With Boltzmann equation in r²SCAN+U, we obtain for nickel oxide (Ni₅O₈) (R3̄m) (temperature: 300) (remark: without scattering by spins) a κ_l,avg at room temperature from r²SCAN+U of 30.2 W/(m·K), a lattice thermal conductivity along the least conductive direction at room temperature (BTE, r2SCAN+U) of 12.63 W/(m·K) and a κ_lat anisotropy ratio (max/min) at room temperature from BTE calculations using r2SCAN with a Hubbard U correction of 3.09.